Calculated properties

V11Rh [Immm] by r2SCAN → elastic tensor component C$_{44}$ 41.1 GPa, elastic tensor component C$_{55}$ 85.3 GPa, elastic tensor component C$_{66}$ 44.1 GPa
Al$_2$Cu$_2$Ca [I4/mmm] by r2SCAN → occupation n_3d per Cu atom 9.8, barycentre of the filled part of the Cu 3d band referenced to the Fermi energy -3.41 eV, occupation n_3p per Al atom 2.6, barycentre of the filled part of the Al 3p band referenced to the Fermi energy -2.99 eV
Ti$_3$RhSe$_6$ [R-3], (11-23) face by RPBE → adsorption energy of atomic hydrogen at the GGA-RPBE level -0.10 eV
Ag5ZnAl6 [Cmmm] by r2SCAN → free-carrier plasma energy without interband screening 7.87 eV, lowest principal unscreened plasma frequency 7.72 eV, energy of the lowest-lying plasmon 14.53 eV, plasmonic figure of merit −ε′/ε″ at 633 nm 2.1, α$_s$ (opaque sample) 16 %, T$_{vis}$ of a 10 nm film 27 %
Ta$_2$Ni$_2$Mg$_2$O$_9$ [P-3c1], (10-11) face by r2SCAN+U → E$_{surf}$ 1.3 J/m^2
Zn$_2$PtIr [P4/mmm] by r2SCAN → worst-axis ρ$_{0λ}$ 14.2 ×10⁻¹⁶ Ω m²
W$_5$VN$_6$ [P-6m2], point defect $\mathrm{C_{N}}$ (site 1 of 3), 1-in-24 replacement by PBEsol+DMFT → maximum dynamically screened moment of a d shell in the paramagnetic state 0.156 Bohr magnetons, largest instantaneous d-shell magnetic moment 1.727 Bohr magnetons
In$_4$IrBa [Pmma], conduction electrons by r2SCAN + SOC (remark: The undoped crystal's own electrons and holes change the coefficient by 10 μV/K or more up to 10²¹ per cm³ at 300 K, up to 10²¹ at 600 K and up to 10²¹ at 900 K, and the second set's often at heavier doping and lower temperature too. Those values, of which some even have their sign reversed, hang on the overlap, and on giving electrons and holes the same relaxation time. HSE06 gives these bands no gap) → thermoelectric power (TEP) at 900 K with doping of 1e+18 per cubic centimetre 16 μV K⁻¹, thermoelectric power (TEP) at 900 K with doping of 1e+19 per cubic centimetre 16 μV K⁻¹, thermoelectric power (TEP) at 900 K with doping of 1e+20 per cubic centimetre 16 μV K⁻¹, thermoelectric power (TEP) at 900 K with doping of 1e+21 per cubic centimetre 16 μV K⁻¹
RbGe$_3$As$_3$ [Pnma], point defect $\mathrm{Se_{As}}$, 4c site (0.12, 0.25, 0.42) by HSE06 → transition level ε(+/−) measured from the VBM 0.89 eV, transition level ε(+/−) measured down from the CBM 0.33 eV
TaHgI$_6$ [C2/m] by r2SCAN+rVV10 → electron effective mass 0.34 m0
MnC6O2N6H8 [C2/m] by r2SCAN+rVV10 → occupation n_3d per Mn atom 5.2, mean energy of the filled manganese 3d states measured from the valence band edge -1.55 eV, occupation n_2p per C atom 2.2, mean energy of the filled carbon 2p states measured from the valence band edge -5.63 eV, occupation n_2p per O atom 4.5, mean energy of the filled oxygen 2p states measured from the valence band edge -5.13 eV
Chevrel phase Mo$_6$CaS$_8$ by r2SCAN → ρ 5.16 g/cm³, formation energy ΔE$_{cp}$ relative to the most competing phases -17 meV/atom, atomisation energy per atom 5.00 eV per atom, DOS(E$_F$) 0.68 per eV per atom
CsCu2BiCl6 [R-3], -2% uniaxial strain along [0001] by PBEsol → E(ε) − E(0) 0.250 meV/atom, uniaxial stress (tension positive) -0.108 GPa
LaLuO3 [Pnma], La migration by the vacancy mechanism, charge: 3, path: the easiest by HSE06 on a learned potential's paths → E$_m$ 3.24 eV
Ba$_3$SSe$_2$ [Immm] by TM → volume 35 Å³/atom
GeNb$_3$P$_6$O$_{24}$ [R3] by r2SCAN → distance to the convex hull 1 meV/atom, atomisation energy per atom 5.78 eV per atom, ρ 3.28 g/cm³